Computed values

formula; symmetry; system; method; remark; result
Ag2ZnAlF7 weberite; -; electrons in the conduction band; HSE06+SOC; -; "Seebeck coefficient α for a doping density of 1e+18/cm³ at 900 K -558 uV/K; Seebeck coefficient α for a doping density of 1e+19/cm³ at 900 K -361 uV/K; Seebeck coefficient α for a doping density of 1e+20/cm³ at 900 K -175 uV/K"
Cs2Mg(H2P2O7)2·2H2O; P-1; electrons; r²SCAN+SOC; -; "Seebeck coefficient α for a doping density of 1e+18/cm³ at 900 K -548 uV/K; Seebeck coefficient α for a doping density of 1e+19/cm³ at 900 K -351 uV/K; Seebeck coefficient α for a doping density of 1e+20/cm³ at 900 K -167 uV/K"
β-SrCN2; -; hole transport; r²SCAN+SOC; -; "Seebeck coefficient α for a doping density of 1e+18/cm³ at 900 K 778 uV/K; Seebeck coefficient α for a doping density of 1e+19/cm³ at 900 K 580 uV/K; Seebeck coefficient α for a doping density of 1e+20/cm³ at 900 K 383 uV/K; Seebeck coefficient α for a doping density of 1e+21/cm³ at 900 K 201 uV/K"
cryolite-type Na3ScF6; -; electrons in the conduction band; r²SCAN+SOC; The electrons are so heavy that they may hop rather than move in bands, which the calculation assumes; "Seebeck coefficient α for a doping density of 1e+18/cm³ at 900 K -1055 uV/K; Seebeck coefficient α for a doping density of 1e+19/cm³ at 900 K -861 uV/K; Seebeck coefficient α for a doping density of 1e+20/cm³ at 900 K -663 uV/K; Seebeck coefficient α for a doping density of 1e+21/cm³ at 900 K -466 uV/K"
rhombohedral LaGaO3; R-3c; electrons; r²SCAN+SOC; -; "Seebeck coefficient α for a doping density of 1e+18/cm³ at 900 K -551 uV/K; Seebeck coefficient α for a doping density of 1e+19/cm³ at 900 K -354 uV/K; Seebeck coefficient α for a doping density of 1e+20/cm³ at 900 K -172 uV/K; Seebeck coefficient α for a doping density of 1e+21/cm³ at 900 K -67 uV/K"
Al4GeS7; Pmn21; electrons; r²SCAN+SOC; -; "Seebeck coefficient α for a doping density of 1e+18/cm³ at 900 K -741 uV/K; Seebeck coefficient α for a doping density of 1e+19/cm³ at 900 K -543 uV/K; Seebeck coefficient α for a doping density of 1e+20/cm³ at 900 K -345 uV/K; Seebeck coefficient α for a doping density of 1e+21/cm³ at 900 K -156 uV/K"
SbPO4; P21/m; electrons; HSE06+SOC; -; "Seebeck coefficient α for a doping density of 1e+18/cm³ at 900 K -808 uV/K; Seebeck coefficient α for a doping density of 1e+19/cm³ at 900 K -610 uV/K; Seebeck coefficient α for a doping density of 1e+20/cm³ at 900 K -412 uV/K; Seebeck coefficient α for a doping density of 1e+21/cm³ at 900 K -216 uV/K"
tetragonal FeGa3; P42/mnm; hole transport; r²SCAN+SOC; The undoped crystal's own electrons and holes change the coefficient by 10 μV/K or more up to 10¹⁹ per cm³ at 600 K and up to 10²⁰ at 900 K, and the second set's often at heavier doping and lower temperature too. Those values, of which some even have their sign reversed, hang on the gap, and on giving electrons and holes the same relaxation time. HSE06 gives these bands a gap of 0.94 eV; "Seebeck coefficient α for a doping density of 1e+18/cm³ at 900 K -40 uV/K; Seebeck coefficient α for a doping density of 1e+19/cm³ at 900 K 42 uV/K; Seebeck coefficient α for a doping density of 1e+20/cm³ at 900 K 329 uV/K; Seebeck coefficient α for a doping density of 1e+21/cm³ at 900 K 198 uV/K"
NaGaGe2O6; C2/c; holes; HSE06+SOC; -; "Seebeck coefficient α for a doping density of 1e+18/cm³ at 900 K 834 uV/K; Seebeck coefficient α for a doping density of 1e+19/cm³ at 900 K 636 uV/K; Seebeck coefficient α for a doping density of 1e+20/cm³ at 900 K 438 uV/K; Seebeck coefficient α for a doping density of 1e+21/cm³ at 900 K 242 uV/K"
monoclinic BaSi(PO4)2; C2/m; hole transport; HSE06+SOC; -; "Seebeck coefficient α for a doping density of 1e+18/cm³ at 900 K 782 uV/K; Seebeck coefficient α for a doping density of 1e+19/cm³ at 900 K 583 uV/K; Seebeck coefficient α for a doping density of 1e+20/cm³ at 900 K 385 uV/K; Seebeck coefficient α for a doping density of 1e+21/cm³ at 900 K 186 uV/K"
rhombohedral NaSr3TaO6; R-3c; hole transport; HSE06+SOC; -; "Seebeck coefficient α for a doping density of 1e+18/cm³ at 900 K 857 uV/K; Seebeck coefficient α for a doping density of 1e+19/cm³ at 900 K 659 uV/K; Seebeck coefficient α for a doping density of 1e+20/cm³ at 900 K 461 uV/K; Seebeck coefficient α for a doping density of 1e+21/cm³ at 900 K 264 uV/K"
cubic HfP2O7; Pa-3; electrons in the conduction band; HSE06+SOC; -; "Seebeck coefficient α for a doping density of 1e+18/cm³ at 900 K -719 uV/K; Seebeck coefficient α for a doping density of 1e+19/cm³ at 900 K -521 uV/K; Seebeck coefficient α for a doping density of 1e+20/cm³ at 900 K -324 uV/K; Seebeck coefficient α for a doping density of 1e+21/cm³ at 900 K -133 uV/K"
MoTe2; P-6m2; electrons; r²SCAN+SOC; The undoped crystal's own electrons and holes change the coefficient by 10 μV/K or more up to 10¹⁹ per cm³ at 900 K, and the second set's often at heavier doping and lower temperature too. Those values hang on the gap, and on giving electrons and holes the same relaxation time. r2SCAN usually makes a gap too narrow. HSE06 gives these bands a gap of 1.17 eV; "Seebeck coefficient α for a doping density of 1e+18/cm³ at 900 K -326 uV/K; Seebeck coefficient α for a doping density of 1e+19/cm³ at 900 K -549 uV/K; Seebeck coefficient α for a doping density of 1e+20/cm³ at 900 K -375 uV/K; Seebeck coefficient α for a doping density of 1e+21/cm³ at 900 K -185 uV/K"
monoclinic Sb2Se3; P21/m; electrons in the conduction band; HSE06+SOC; -; "Seebeck coefficient α for a doping density of 1e+19/cm³ at 900 K -283 uV/K; Seebeck coefficient α for a doping density of 1e+20/cm³ at 900 K -184 uV/K; Seebeck coefficient α for a doping density of 1e+21/cm³ at 900 K -91 uV/K"
tetragonal Sr2AlO3F; P4/nmm; hole transport; HSE06+SOC; -; "Seebeck coefficient α for a doping density of 1e+18/cm³ at 900 K 688 uV/K; Seebeck coefficient α for a doping density of 1e+19/cm³ at 900 K 490 uV/K; Seebeck coefficient α for a doping density of 1e+20/cm³ at 900 K 292 uV/K; Seebeck coefficient α for a doping density of 1e+21/cm³ at 900 K 105 uV/K"
orthorhombic TiNiSi; Pnma; electrons in the conduction band; r²SCAN+SOC; The undoped crystal's own electrons and holes change the coefficient by 10 μV/K or more up to 10²⁰ per cm³ at 300 K, up to 10²¹ at 600 K and up to 10²¹ at 900 K, and the second set's often at heavier doping and lower temperature too. Those values hang on the overlap, and on giving electrons and holes the same relaxation time. HSE06 gives these bands no gap; "Seebeck coefficient α for a doping density of 1e+18/cm³ at 900 K -32 uV/K; Seebeck coefficient α for a doping density of 1e+19/cm³ at 900 K -33 uV/K; Seebeck coefficient α for a doping density of 1e+20/cm³ at 900 K -36 uV/K; Seebeck coefficient α for a doping density of 1e+21/cm³ at 900 K -64 uV/K"